InAl2Sb3 in No. 9, V(Sb) center, site 4a: 0.13 0.09 0.39 by HSE06 (remark: further charges may be stable) => (+/−) transition level above the valence band 0.62 eV, (+/−) transition level below the conduction band 0.99 eV, (−/3−) transition level above the valence band 1.32 eV, (−/3−) transition level below the conduction band 0.30 eV
BaAl(BO3)F2 in P-62c, F vacancy by DD-RSH-CAM (remark: further charges may be stable) => (+/0) donor level above the valence band 8.01 eV, (+/0) donor level below the conduction band 2.94 eV, (0/−) acceptor level above the valence band 8.34 eV, (0/−) acceptor level below the conduction band 2.61 eV
K3B6O10Br in No. 160, H(i) center by HSE06 => (+/−) transition level above the valence band 3.38 eV, (+/−) transition level below the conduction band 3.27 eV
stannite-type Cu2ZnSnSe4, H(i) center by r2SCAN with HSE06 band edges => (+/0) donor level above the valence band 0.60 eV, (+/0) donor level below the conduction band 0.01 eV
alpha-Al2O3, C(Al)–O(i) center by PBE0 (remark: some electrons of C_Al–O_i(-5) may be the host's own; C_Al–O_i(-5) may not be converged; C_Al–O_i(-7) is lower with its parts further apart; the host may rearrange around C_Al–O_i(-7); some electrons of C_Al–O_i(-7) may be the host's own; C_Al–O_i(-7) may not be converged) => (5−/7−) transition level above the valence band 8.06 eV
LaY7O12 in No. 15, Ni(Y) center, at (0.22, 0.25, 0.72), Wyckoff 8f by r2SCAN with HSE06 band edges (remark: further charges may be stable) => (0/−) acceptor level above the valence band 1.90 eV, (0/−) acceptor level below the conduction band 3.67 eV, (−/2−) double acceptor level above the valence band 4.07 eV, (−/2−) double acceptor level below the conduction band 1.50 eV, (2−/3−) triple acceptor level above the valence band 4.43 eV, (2−/3−) triple acceptor level below the conduction band 1.14 eV
Tm4O4(BO3)Cl in No. 14, N(O) center, atomic position 4e: 0.27, 0.11, 0.96 by r2SCAN with HSE06 band edges (remark: 4f levels left out) => (2+/+) double donor level above the valence band 1.19 eV, (2+/+) double donor level below the conduction band 5.34 eV, (+/0) donor level above the valence band 1.28 eV, (+/0) donor level below the conduction band 5.25 eV
CaH2P2O7 in No. 15, C(O) center, atomic position 4e: 0, 0.53, 0.25 by HSE06 (remark: further charges may be stable) => (−/2−) double acceptor level above the valence band 5.04 eV, (−/2−) double acceptor level below the conduction band 2.66 eV
orthorhombic-I ZrO2 in Pbca, interstitial Zr by HSE06 (remark: further charges may be stable) => (2+/+) double donor level above the valence band 3.85 eV, (2+/+) double donor level below the conduction band 1.53 eV, (+/0) donor level above the valence band 4.02 eV, (+/0) donor level below the conduction band 1.36 eV
HfS2 in No. 166, F(S) center by r2SCAN+rVV10 with HSE06 band edges => (+/0) donor level above the valence band 1.76 eV, (+/0) donor level below the conduction band 0.02 eV
ordered Hf0.75Zr0.25O2 in No. 1, H(i) center by DD-RSH-CAM => (+/−) transition level above the valence band 4.67 eV, (+/−) transition level below the conduction band 2.11 eV
Mg2SnGeP4 in I-4, Al on Sn's site by HSE06 (remark: further charges may be stable) => (0/−) acceptor level above the valence band 0.06 eV, (0/−) acceptor level below the conduction band 2.21 eV